We ran r2SCAN meta-GGA on Mg2CuIn2 (Ibam) and found that its resistivity–mean free path product along the worst axis is 15.5 ×10⁻¹⁶ Ω m².
When SrAl3Ge (I4mm) is calculated with r2SCAN meta-GGA, the resistivity–mean free path product along the worst axis is 23.6 ×10⁻¹⁶ Ω m².
We ran r2SCAN meta-GGA on Y5Rh6In (Immm) and found that its resistivity–mean free path product along the worst axis is 24.6 ×10⁻¹⁶ Ω m².
We ran r2SCAN meta-GGA on NbCoRhIr (Pmmm) and found that its resistivity–mean free path product along the worst axis is 19.2 ×10⁻¹⁶ Ω m².